r2SCAN gives AlNbZr (I4/mmm) an electron occupation of the 4d subshell per zirconium atom of 3.0, a barycentre of the filled part of the Zr 4d band referenced to the Fermi energy of -1.25 eV, an electron occupation of the 4d subshell per niobium atom of 4.3, a barycentre of the filled part of the Nb 4d band referenced to the Fermi energy of -1.75 eV, an electron occupation of the 3p subshell per aluminum atom of 2.3 and a barycentre of the filled part of the Al 3p band referenced to the Fermi energy of -1.85 eV.
r2SCAN predicts that MgPd5Zn6 (Immm) has a Bader partial charge averaged over Mg sites of 1.59 e, a Bader partial charge averaged over Pd sites of -0.65 e and a Bader partial charge averaged over Zn sites of 0.28 e.
r2SCAN with HSE06 band edges predicts that interstitial La in LaB3O6 (C2/c) has a ZPL position for hole capture by a center of charge +2 of 4.22 eV, a relaxation energy E$_{rel}$ (hole capture, initial charge +2) of 0.99 eV, an average phonon energy for hole capture in charge state +2 of 66 meV, a lower limit on the Huang–Rhys factor for hole capture by a center of charge +2 of 15.1, a crossing-point barrier for nonradiative multiphonon hole capture by the center in charge state +2 of 2.62 eV and a peak emission energy E$_{em}$ for hole capture at charge +2 (if radiative) of 3.23 eV.
r2SCAN predicts that Ga$_{4}$N$_{7}$Y$_{3}$ (R3m) has a directionally averaged hole effective mass (harmonic mean) of 0.557 m₀.
r2SCAN+D3(BJ) gives CdHgS$_{4}$Zn$_{2}$ (I$\bar{4}$2m) (constrained to the MgHgZn$_{2}$S$_{4}$ lattice) (remark: without LO-TO splitting) a maximum zone-center phonon frequency (no LO-TO splitting) of 333 1/cm.
PBEsol predicts that Ga substituting for Ti in C$_{3}$Si$_{2}$Ti (P3m1) (1 out of 9) has a ΔE$_{sub}$ of 2.07 eV.
HSE06 predicts that GeSr$_{4}$Te$_{2}$ (I$\bar{4}$2d) has a calculated energy band gap of 1.55 eV.
HSE06 predicts that BaIn$_{4}$Te$_{7}$ (Pmn2$_{1}$) has a calculated energy band gap of 1.57 eV.
HSE06 gives InO$_{8}$P$_{2}$Sr (C2/m) a largest sphere-integrated O moment magnitude of 0.15 μ_B.
r2SCAN predicts that Ni$_{8}$Pt$_{2}$Sb (C2/m) has a plasma energy ħω_p of 3.96 eV, a root mean square (RMS) electron velocity on the Fermi surface of 2.44 ×10⁵ m/s, a ρ·λ of 10.8 ×10⁻¹⁶ Ω m², a min. plasma freq. of 3.81 eV, a Drude plasma energy (maximum over directions) of 4.13 eV and a ρ × λ (best axis) of 9.27 ×10⁻¹⁶ Ω m².
r2SCAN+rVV10 predicts that C$_{8}$H$_{18}$I$_{4}$Si$_{2}$ (P$\bar{1}$) has an E_above_hull of 42 meV per atom, a cohesive energy (E$_{coh}$) of 3.95 eV per atom, a density ρ of 2.60 g/cm3 and a heat of formation with spin-orbit effects included of -0.219 eV per atom.
MACE-MPA-0 (machine-learned potential) gives Ca$_{4}$CoSe$_{5}$ (R$\bar{3}$m) a cell volume per atom of 24.3 Å3/atom.
PBEsol+U predicts that Cu5Sc5O13 (P1) (remark: signs depend on the cell's orientation) has a piezoelectric charge constant (d$_{11}$) of -3.1 pC/N, a piezoelectric charge constant (d$_{12}$) of 4.5 pC/N, a piezoelectric charge constant (d$_{13}$) of 4.7 pC/N, a piezoelectric charge constant (d$_{14}$) of -2.0 pC/N, a piezoelectric charge constant (d$_{15}$) of 4.8 pC/N and a piezoelectric charge constant (d$_{16}$) of -7.6 pC/N.
r2SCAN+rVV10 gives a film of BaAg$_{5}$(11$\bar{2}$1) on AlGaN$_{2}$(100) [wurtzite (11-20)] (remark: this method failed a lab check: work of separation) an ideal work of separation of 1.32 J/m².
r2SCAN gives BaF$_{2}$MoO$_{5}$Te (P2$_{1}$/c) a density ρ of 5.20 g/cm3, a formation energy with respect to competing phases of -15 meV per atom and a cohesive energy (E$_{coh}$) of 5.02 eV per atom.
r2SCAN gives F$_{3}$ISn$_{2}$ (Cmcm) (remark: has imaginary modes) an optical dielectric constant of 4.57, a real part of the refractive index of 2.14, a birefringence Δn of 0.240, a sub-bandgap reflectance of 0.132, an electronic polarizability of 17.9 Å³ per formula unit and a max. polar LO freq. of 420 1/cm.
r2SCAN gives Al$_{6}$Au$_{8}$Pd (R$\bar{3}$) an interband imaginary permittivity ε″ at 0.5 eV of 80, an interband imaginary permittivity ε″ at 0.75 eV of 61, an interband imaginary permittivity ε″ at 1 eV of 47, an interband imaginary permittivity ε″ at 1.25 eV of 37, an interband imaginary permittivity ε″ at 1.5 eV of 31 and an interband imaginary permittivity ε″ at 2 eV of 26.
r2SCAN gives ordered CaGa$_{3.5}$Al$_{0.5}$ (P$\bar{4}$m2) an electron occupation of the 4s subshell per gallium atom of 1.1, a barycentre of the filled part of the Ga 4s band referenced to the Fermi energy of -7.02 eV, an electron occupation of the 4p subshell per gallium atom of 2.4, a barycentre of the filled part of the Ga 4p band referenced to the Fermi energy of -3.74 eV, an electron occupation of the 3p subshell per aluminum atom of 2.1 and a barycentre of the filled part of the Al 3p band referenced to the Fermi energy of -4.13 eV.
LDA predicts that Be$_{2}$Mg$_{2}$STe$_{3}$ (P$\bar{4}$m2) has a calculated minimum direct band gap of 1.677 eV.
r2SCAN predicts that Ag$_{5}$Cu$_{3}$ (P4mm) has a bare Drude plasma energy of 8.54 eV, a lowest bare plasma energy over all polarisations of 8.11 eV, a localized surface plasmon resonance quality factor −ε$_{1}$/ε$_{2}$ at 633 nm of 4.6, a solar absorptance α$_{s}$ (opaque) of 14 %, a VLT (10 nm film) of 52 % and a hyperbolic spectral bandwidth Δ(ħω) of 0.00 eV.
r2SCAN gives CsBaTaWO6 (F-43m) a transparency bandwidth above the lowest plasmon energy of 0.16 eV, a chroma C* of 34, a L* colour parameter of 38, an a* (redness/greenness) of 30, a color coordinate b* of 17 and a lowest principal plasma energy of 0.95 eV.
HSE06 gives the (001) surface of AgAuCl4 (C2/c) (ending in half a plane of Ag over Cl, from the bulk band edges) a CBM depth below vacuum of 5.82 eV.
r2SCAN predicts that Pd2AuIn2 (Cmc21) has an elastic tensor component C$_{44}$ of 17.8 GPa, an elastic tensor component C$_{55}$ of 44.7 GPa and an elastic tensor component C$_{66}$ of 29.7 GPa.
r2SCAN predicts that FeLiO$_{6}$Pr$_{2}$ (112) (P2$_{1}$/c) has a surface energy σ of 1.46 J/m².